Ba5Sb2OS in #123 was studied in HSE, where its computed minimum vertical gap between the valence and conduction bands equals 1.15 eV, its computed Eg^SOC equals 0.94 eV and its computed lowest direct energy gap with spin–orbit effects equals 0.94 eV.
TiTaSbO6 in #2 was studied in r²SCAN, where its computed minimum vertical gap between the valence and conduction bands equals 2.87 eV.